DFT results

Within PBE+U, CaCr2Ga2O7 in C2/c is found to have a unit-cell volume of 693.6 Å³ and a number of formula units Z of 4.
2H-TaSe2 was studied in optB88-vdW, where its unit-cell volume equals 136.9 Å³ and its number of atoms in the cell equals 6.
In2PAs in Ima2 was studied in MACE-MPA-0 (machine-learned potential), where its unit-cell volume equals 898.8 Å³, its number of atoms in the cell equals 32 and its volume per atom equals 28.09 Å³.
Within vdW-DF-C09, NaScS2 in P-3m1 is found to have a unit-cell volume (4 atoms) of 80.02 Å³ and a volume per atom of 20.00 Å³.
CoGeNS2 in P63/mmc was studied in r2SCAN+rVV10, where its unit-cell volume (10 atoms) equals 136.7 Å³.
BeZnSeTe in I-4m2 was studied in PBEsol, where its unit-cell volume equals 711.5 Å³, its number of formula units Z equals 8 and its volume per atom equals 22.23 Å³.
Cd3Mg2SSe4 in R3m was studied in HSE06, where its unit-cell volume (hexagonal axes) equals 816.8 Å³ and its number of atoms in the cell equals 30.
Within PBEsol, delafossite AgInO2 is found to have a unit-cell volume (hexagonal axes) of 175.9 Å³ and a number of atoms in the cell of 12.